First-principles data

MnSc2S2Se2 [No. 1]
functional: PBEsol
unit cell volume (Z = 1): 178.4 Å³

Sc2Au2ZnCu [No. 139]
functional: PBEsol
unit cell volume (24 atoms): 399.3 Å³

Zn7O6S [No. 4]
functional: r2SCAN
unit cell volume (28 atoms): 355.0 Å³

LaHfZn2 [No. 123]
functional: r2SCAN
unit cell volume (Z = 1): 85.92 Å³

AgZnSbO4 [No. 82]
functional: HSE06
unit cell volume (14 atoms): 239.7 Å³

CaAl2Si2O8 [P-1]
functional: r2SCAN
unit cell volume: 340.3 Å³
number of atoms in the cell: 26
volume per atom: 13.09 Å³

Fe2VO5 [No. 15]
functional: HSE06
unit cell volume (32 atoms): 390.4 Å³
volume per atom: 12.20 Å³

PdAg3 [No. 139]
functional: PET-OMat-S (machine-learned potential)
unit cell volume (Z = 2): 136.6 Å³
volume per atom: 17.07 Å³

LiZn2AlSe4 [I-42m]
functional: MACE-MPA-0 (machine-learned potential)
unit cell volume (16 atoms): 376.6 Å³

fluorite-type ScH2 [Fm-3m]
functional: r2SCAN
unit cell volume: 107.9 Å³
number of atoms in the cell: 12

CaCdGa [No. 12]
functional: r²SCAN+rVV10
unit cell volume: 276.2 Å³
number of atoms in the cell: 12

rock-salt ZrC [Fm-3m]
functional: PBEsol
unit cell volume: 101.8 Å³
number of atoms in the cell: 8

CsRbH4P2O8 [No. 6]
functional: MACE-MPA-0 (machine-learned potential)
unit cell volume: 237.2 Å³
number of atoms in the cell: 16
volume per atom: 14.82 Å³

Co2PdPt [No. 82]
functional: r2SCAN
unit cell volume (32 atoms): 424.0 Å³

MgSc3Ru6Ni2 [R3m]
functional: PBEsol
unit cell volume (hexagonal axes): 543.5 Å³
number of atoms in the cell: 36

PtAg [No. 59]
functional: PET-OMAD-S (machine-learned potential)
unit cell volume: 63.05 Å³
number of atoms in the cell: 4
volume per atom: 15.76 Å³

CuTlO2 [R-3m]
functional: r2SCAN
unit cell volume (hexagonal axes): 183.1 Å³
number of atoms in the cell: 12

GeSn3O4 [No. 123]
functional: PBE
unit cell volume: 129.2 Å³
number of atoms in the cell: 8

Cd2Zn2Se3Te [No. 5]
functional: Stillinger-Weber (force field)
unit cell volume (16 atoms): 425.5 Å³

magnesium sulfide (MgS) [No. 136]
functional: r2SCAN
unit cell volume: 189.1 Å³
number of atoms in the cell: 8
volume per atom: 23.64 Å³

Ag3BiS4 [No. 121]
functional: PBEsol
unit cell volume: 383.7 Å³
number of atoms in the cell: 16

TeO2 [P212121]
functional: PBEsol
unit cell volume (Z = 4): 179.2 Å³

Hf4ZrC5 [No. 87]
functional: r2SCAN
unit cell volume: 252.2 Å³
number of formula units Z: 2

MgTaIrZn [F-43m]
functional: r2SCAN
unit cell volume (16 atoms): 248.3 Å³